Calculated properties

Task: estimate the r²SCAN result for Zr₂GeC MAX phase in P6₃/mmc.
Answer: electrons per atom (filled shells, Zr 4d) 2.9, electrons per atom (filled shells, Ge 4s) 1.5, band centre from the Fermi level (filled shells, Ge 4s) -8.62 eV, electrons per atom (filled shells, Ge 4p) 2.8, band centre from the Fermi level (filled shells, Ge 4p) -2.68 eV and electrons per atom (filled shells, C 2p) 3.3